{"formula": "UCo2P2", "sg": "I4/mmm", "xc": "DFT (r2SCAN)", "net magnetization [μB/atom]": 0.42}